Simulation summary

Calculations on disodium octaborate (Na2B8O13) (space group P2_1/c) with PBE+D3 yield a conventional cell volume of 979.8 Å³ and a number of formula units Z of 4.

Calculations on BaZnAsF (space group P4/nmm) with r2SCAN+rVV10 yield a conventional cell volume (8 atoms) of 168.3 Å³.

With MACE-MPA-0 (machine-learned potential), we obtain for AuInSb (space group Amm2) (remark: doubtful: it relaxed to a cell whose proportions differ from the given one's by over 8%) a conventional cell volume (Z = 8) of 624.6 Å³.

Calculations on Lu2InSn3O6 (space group C2/m) with HSEsol+SOC yield a conventional cell volume of 382.5 Å³ and a number of atoms in the cell of 24.

With PBEsol, we obtain for Hf6Sn2C (space group Fm-3m) a conventional cell volume of 691.6 Å³ and a number of atoms in the cell of 36.

With PET-OMat-S (machine-learned potential), we obtain for PdO2F (space group C222_1) a conventional cell volume of 197.0 Å³ and a number of formula units Z of 4.

Calculations on K3Ba70(BO3)24P23 (space group C2/m) with r2SCAN yield a conventional cell volume of 8678 Å³ and a number of atoms in the cell of 384.

Calculations on Ta4BTe4 (space group Pbam) with rev-vdW-DF2 yield a conventional cell volume of 886.0 Å³ and a number of formula units Z of 4.

Calculations on Ti4PdPtNi2Si4 (space group Pm) with MACE-MPA-0 (machine-learned potential) yield a conventional cell volume (Z = 1) of 169.4 Å³ and a volume per atom of 14.12 Å³.

With r2SCAN, we obtain for indium monoxide (InO) (space group I4/mmm) a conventional cell volume (Z = 4) of 146.4 Å³.

With SevenNet-l3i5 (machine-learned potential), we obtain for VNi2Si (space group P2_1/m) a conventional cell volume of 91.95 Å³ and a number of atoms in the cell of 8.

With PBEsol, we obtain for TaAl (space group P4/mmm) a conventional cell volume (Z = 1) of 32.73 Å³.

With r2SCAN, we obtain for AgCuHfSe3 (space group Cmcm) a conventional cell volume of 496.7 Å³ and a number of atoms in the cell of 24.

Calculations on Mn4Fe2GeSi (space group P-4m2) with r2SCAN (remark: doubtful) yield a conventional cell volume of 94.75 Å³ and a number of formula units Z of 1.

With r2SCAN, we obtain for SrAg9Bi2 (space group R-3m) a conventional cell volume (hexagonal axes) of 771.8 Å³, a number of formula units Z of 3 and a volume per atom of 21.44 Å³.

Calculations on double perovskite K2NaAlH6 with r2SCAN+rVV10 yield a conventional cell volume of 512.0 Å³ and a number of atoms in the cell of 40.